Simulation summary

r2SCAN with HSE06 band edges gives an O-on-S antisite (O_S) in LaCuOS in P4/nmm, tetragonal a (0/-2) transition level above the valence band of 1.84 eV and a (0/-2) transition level below the conduction band of 1.05 eV.

HSE06 gives a missing O atom (v_O) in pyrochlore La₂Hf₂O₇ (48f site at (0.42, 0.12, 0.12)) a (+2/+1) double donor level above the valence band of 3.74 eV, a (+2/+1) double donor level below the conduction band of 2.24 eV, a (+1/0) donor level above the valence band of 4.42 eV and a donor ionization energy (+1/0) of 1.56 eV.

HSE06 predicts that a N-on-B antisite (N_B) in w-BN in P6₃mc, hexagonal has a (+2/+1) double donor level above the valence band of 1.27 eV, a (+2/+1) double donor level below the conduction band of 5.26 eV, a (+1/0) donor level above the valence band of 2.53 eV, a donor ionization energy (+1/0) of 4.01 eV, an acceptor ionization energy (0/-1) of 4.68 eV and a (0/-1) acceptor level below the conduction band of 1.86 eV.

r2SCAN predicts that Y on Zr's site in amorphous Zr2Al2O7 (mean over sites) (remark: the same calculation in HSE06 failed its lab check; a learned potential made the glass) has an acceptor ionization energy (0/-1) of 0.25 eV.

HSE06 predicts that a Si–In defect pair (Si_Hf–In_Hf) in monoclinic HfO₂ (remark: some electrons of In_Hf–Si_Hf(-2) may be the host's own; some electrons of In_Hf–Si_Hf(-3) may be the host's own) has a (-2/-3) triple acceptor level above the valence band of 5.29 eV and a (-2/-3) triple acceptor level below the conduction band of 0.40 eV.

r2SCAN with HSE06 band edges gives Cr on the As site (Cr_As) in BaAs₂O₆ in C2/c, monoclinic (crystallographic site 4e, x/a = 0, y/b = 0.69, z/c = 0.25) a (+1/0) donor level above the valence band of 1.69 eV, a donor ionization energy (+1/0) of 3.31 eV, an acceptor ionization energy (0/-1) of 3.24 eV, a (0/-1) acceptor level below the conduction band of 1.76 eV, a (-1/-2) double acceptor level above the valence band of 3.83 eV and a (-1/-2) double acceptor level below the conduction band of 1.17 eV.

HSE06 gives interstitial H in amorphous Ta2O5 (mean over sites) (remark: this method failed its lab check; a learned potential made the glass) a (+1/-1) transition level above the valence band of 4.16 eV and a (+1/-1) transition level below the conduction band of 0.73 eV.

r2SCAN with HSE06 band edges predicts that Ce on the Zn site (Ce_Zn) in B4 ZnO (remark: further charges may be stable) has a (+2/+1) double donor level above the valence band of 1.66 eV and a (+2/+1) double donor level below the conduction band of 0.87 eV.

r2SCAN with HSE06 band edges predicts that N on the O site (N_O) in Sr₂GeO₄ in P2₁/c, monoclinic (crystallographic site 4e, x/a = 0.28, y/b = 0.52, z/c = 0.06) has a (+3/+2) triple donor level above the valence band of 0.50 eV, a (+3/+2) triple donor level below the conduction band of 5.01 eV, a (+2/+1) double donor level above the valence band of 1.10 eV, a (+2/+1) double donor level below the conduction band of 4.41 eV, a (+1/0) donor level above the valence band of 2.11 eV and a donor ionization energy (+1/0) of 3.41 eV.

r2SCAN with HSE06 band edges predicts that a Ta-on-Al antisite (Ta_Al) in titanite-type CaAlTaO₅ (remark: further charges may be stable) has a (+2/0) transition level above the valence band of 4.45 eV and a (+2/0) transition level below the conduction band of 1.09 eV.

r2SCAN with HSE06 band edges predicts that O on the F site (O_F) in Sr₂BN₂F in Pnma, orthorhombic (remark: further charges may be stable) has an acceptor ionization energy (0/-1) of 0.61 eV and a (0/-1) acceptor level below the conduction band of 3.13 eV.

HSE06 predicts that a missing Mg atom (v_Mg) in MgHg₃S₄ in P4̄3m, cubic has a (+4/+2) transition level above the valence band of 0.71 eV, a (+4/+2) transition level below the conduction band of 0.66 eV, a (+2/0) transition level above the valence band of 0.88 eV, a (+2/0) transition level below the conduction band of 0.48 eV, a (0/-2) transition level above the valence band of 0.95 eV and a (0/-2) transition level below the conduction band of 0.41 eV.

r2SCAN+rVV10 with HSE06 band edges predicts that Nd on the Mg site (Nd_Mg) in wurtzite MgTe (remark: further charges may be stable; 4f levels left out) has a (+1/0) donor level above the valence band of 2.44 eV and a donor ionization energy (+1/0) of 0.94 eV.

r2SCAN with HSE06 band edges predicts that N on the O site (N_O) in BiSb₃O₉ in P2₁/m, monoclinic (4f position, fractional coordinates 0.27, 0.54, 0.47) has an acceptor ionization energy (0/-1) of 1.11 eV and a (0/-1) acceptor level below the conduction band of 2.57 eV.

HSE06 predicts that an In-on-Mo antisite (In_Mo) in In₂MoO₆ in P4₂/mnm, tetragonal has an acceptor ionization energy (0/-1) of 0.85 eV, a (0/-1) acceptor level below the conduction band of 1.46 eV, a (-1/-2) double acceptor level above the valence band of 1.35 eV, a (-1/-2) double acceptor level below the conduction band of 0.96 eV, a (-2/-3) triple acceptor level above the valence band of 1.36 eV and a (-2/-3) triple acceptor level below the conduction band of 0.96 eV.

r2SCAN+rVV10 with HSE06 band edges gives a missing Te atom (v_Te) in CdZnTe₂ in I4̄2d, tetragonal a (+2/0) transition level above the valence band of 0.67 eV, a (+2/0) transition level below the conduction band of 1.21 eV, a (0/-2) transition level above the valence band of 1.61 eV and a (0/-2) transition level below the conduction band of 0.27 eV.

HSE06 gives a Te-on-Zn antisite (Te_Zn) in Zn₂MoO₄(TeO₃) in P2₁, monoclinic (site at 0.02 0 0.26, multiplicity 2, Wyckoff letter a) a (+4/+2) transition level above the valence band of 0.91 eV, a (+4/+2) transition level below the conduction band of 3.89 eV, a (+2/0) transition level above the valence band of 3.07 eV, a (+2/0) transition level below the conduction band of 1.73 eV, a (0/-2) transition level above the valence band of 4.01 eV and a (0/-2) transition level below the conduction band of 0.79 eV.

HSE06 gives W on Ti's site in Pb2ZrTiO6 in R3m a (+2/+1) double donor level above the valence band of 2.84 eV and a (+2/+1) double donor level below the conduction band of 1.07 eV.

r2SCAN with HSE06 band edges predicts that Cl on the S site (Cl_S) in ErCuS₂ in Pnma, orthorhombic (Wyckoff site 4c, atomic coordinates 0.3, 0.25, 0.26) (remark: further charges may be stable; 4f levels left out) has a (+1/-1) transition level above the valence band of 2.59 eV and a (+1/-1) transition level below the conduction band of 0.06 eV.

r2SCAN+rVV10 with HSE06 band edges gives a missing Te atom (v_Te) in Ag₂In₂TeSe₃ in C2, monoclinic (remark: further charges may be stable) a (+2/0) transition level above the valence band of 0.15 eV, a (+2/0) transition level below the conduction band of 0.78 eV, an acceptor ionization energy (0/-1) of 0.89 eV and a (0/-1) acceptor level below the conduction band of 0.04 eV.

HSE06 predicts that Ga on Sn's site in Ga4SnS7 in Pc has a (+1/-1) transition level above the valence band of 1.55 eV and a (+1/-1) transition level below the conduction band of 1.69 eV.

r2SCAN with HSE06 band edges predicts that a missing Bi atom (v_Bi) in Bi₂O₂(SO₄) in C2/c, monoclinic has a (+2/+1) double donor level above the valence band of 0.79 eV, a (+2/+1) double donor level below the conduction band of 3.25 eV, a (+1/-3) transition level above the valence band of 1.00 eV and a (+1/-3) transition level below the conduction band of 3.03 eV.

HSE06 predicts that Cl on the O site (Cl_O) in Ba₂Ga₆O₁₁ in Pnnm, orthorhombic (4g (0.06, 0.3, 0)) (remark: further charges may be stable) has a (+1/-1) transition level above the valence band of 4.09 eV and a (+1/-1) transition level below the conduction band of 0.45 eV.

HSE06 gives an O–Be defect pair (O_As–Be_Al) in zinc blende AlAs (remark: the host may rearrange around Be_Al–O_As(-2); at or just beyond a band edge in HSE06) a (0/-2) transition level above the valence band of 2.11 eV and a (0/-2) transition level below the conduction band of -0.02 eV.

HSE06 gives a missing O atom (v_O) in YAB (YAl₃(BO₃)₄) (18f site at (0.03, 0.82, 0.19)) a (+2/0) transition level above the valence band of 4.13 eV and a (+2/0) transition level below the conduction band of 3.24 eV.

DD-RSH-CAM gives a missing O atom (v_O) in palmierite-type Sr₃(PO₄)₂ (18h position, fractional coordinates 0.16, 0.84, 0.57) (remark: further charges may be stable) a (+2/0) transition level above the valence band of 4.84 eV and a (+2/0) transition level below the conduction band of 4.74 eV.

r2SCAN with HSE06 band edges predicts that vanadium on the Ga site in InGa₂N₃ in Cmc2₁, orthorhombic (remark: further charges may be stable) has a (+2/+1) double donor level above the valence band of 1.44 eV and a (+2/+1) double donor level below the conduction band of 0.72 eV.

r2SCAN with HSE06 band edges predicts that Cl on S's site in AgCuS in Pnma has a (+1/-1) transition level above the valence band of 0.88 eV and a (+1/-1) transition level below the conduction band of 0.34 eV.

HSE06 predicts that Zn on the Cu site (Zn_Cu) in Cu₃PSe₄ in I4̄2m, tetragonal (4d position, fractional coordinates 0, 0.5, 0.25) (remark: further charges may be stable) has a (+1/0) donor level above the valence band of 0.92 eV and a donor ionization energy (+1/0) of 0.03 eV.

HSE06 predicts that a vacancy–Hf defect pair (v_N–Hf_Si) in β-Si₃N₄ has a (+3/+1) transition level above the valence band of 0.27 eV, a (+3/+1) transition level below the conduction band of 5.50 eV, a (+1/0) donor level above the valence band of 2.15 eV, a donor ionization energy (+1/0) of 3.63 eV, an acceptor ionization energy (0/-1) of 2.94 eV and a (0/-1) acceptor level below the conduction band of 2.84 eV.

r2SCAN gives a Be–Be defect pair (Be_Ga–Be_Ga) in beta-Ga₂O₃ in C2/m, monoclinic an acceptor ionization energy (0/-1) of 0.49 eV and a (-1/-2) double acceptor level above the valence band of 0.80 eV.

r2SCAN with HSE06 band edges predicts that a Ge-on-Al antisite (Ge_Al) in half-Heusler LiAlGe has a (+1/0) donor level above the valence band of 0.40 eV and a donor ionization energy (+1/0) of 0.01 eV.